Computed values

When Bi2CuI3O2 (C2221, orthorhombic) is calculated with r2SCAN+rVV10, the enthalpy of formation is -0.81 eV per atom.
We ran DFT-r2SCAN on Mn3Sc2Si (P63/mmc, hexagonal) and found that its density ρ is 4.86 g/cm³, its formation energy with respect to competing phases is 39 meV atom⁻¹, its atomization energy per atom is 4.11 eV per atom and its density of states at the Fermi energy is 0.73 per eV per atom.
When titanite-type AlCaO5Ta is calculated with DFT-HSE06, the theoretical smallest valence-to-conduction band separation at the same k-point is 5.65 eV.
When 2H-gallium arsenide (-2.4% uniaxial strain along [1-100]) is calculated with Tersoff (force field), the lowest q = 0 optical phonon frequency ν_opt (minus sign if imaginary) is 92.21 1/cm.
When beta-cristobalite SiO2 (I-42d) (+1.5% biaxial strain in the (001) plane, other dimensions held) is calculated with HSE06@PBE, the theoretical bandgap is 7.43 eV. In experiments on unstrained SiO2 (phase not stated), the band gap is 9.0 eV (indirect).
We ran DFT-PBE on cubic Laves phase CaNi2 and found that its density ρ is 5.61 g/cm³, its formation energy with respect to competing phases is -34 meV atom⁻¹, its atomization energy per atom is 4.00 eV per atom and its density of states at the Fermi energy is 1.08 per eV per atom.
When Ag2BiLi4Sb (P4/nmm, tetragonal) (2 + 2 superlattice) is calculated with DFT-PBEsol (remark: doubtful: the cells may differ in a second way, such as a distortion that only some of them made, so their differences needn't come from the stated change), the density ρ is 6.717 g/cm³, the average nearest-neighbor distance ⟨d_NN⟩ is 2.866 Å, the a is 4.323 Å, the cell parameter along the c axis is 15.19 Å, the avg. distance from Sb to its 8 NNs is 2.843 Å and the avg. distance from Bi to its 8 NNs is 2.912 Å.
When AuK3O2 (Ibam, orthorhombic) is calculated with r2SCAN+rVV10, the density ρ is 4.82 g/cm³ and the atomization energy per atom is 3.19 eV per atom.
When Al2AsSb (P-4m2, tetragonal) (-1.2% uniaxial strain along [001]) is calculated with SCAN, the theoretical bandgap is 0.99 eV.
When FeRe2O8 (Pmn21) is calculated with r2SCAN+U, the enthalpy of formation is -1.83 eV per atom.
When As3SiTh2 (P-4m2, tetragonal) is calculated with DFT-r2SCAN, the density ρ is 8.28 g/cm³, the formation energy with respect to competing phases is 203 meV atom⁻¹, the atomization energy per atom is 5.21 eV per atom and the density of states at the Fermi energy is 0.38 per eV per atom.
We ran r2SCAN+U on CrF6KMn (F-43m, cubic) and found that its volume per atom is 14.4 A^3/atom.